Calculated properties

Crystal, Space group, Method, Result
ScSb3SeTe5, Pm, rVV10, conventional cell volume 325.7 Å³; number of atoms in the cell 10
Rb2Li2AsBr, R3m, PET-MAD-S 1.6 (machine-learned potential), conventional cell volume (hexagonal axes) 683.7 Å³; number of atoms in the cell 18; volume per atom 37.98 Å³
Bi2MnFeO6, R3, SevenNet-l3i5 (machine-learned potential), conventional cell volume (hexagonal axes) 388.9 Å³; number of atoms in the cell 30
Na3As-type Na3Sb, -, PET-OMat-S (machine-learned potential), conventional cell volume (Z = 2) 239.4 Å³; volume per atom 29.92 Å³
LaZn, Pm-3m, DFT (PBEsol), conventional cell volume 50.18 Å³; number of atoms in the cell 2; volume per atom 25.09 Å³
NbTeF2, P4/mmm, SCAN, conventional cell volume 91.08 Å³; number of atoms in the cell 4
α-W, -, r2SCAN meta-GGA, conventional cell volume 31.81 Å³; number of atoms in the cell 2
Mg2CdZn5O8, Pm, r2SCAN meta-GGA, conventional cell volume 197.9 Å³; number of atoms in the cell 16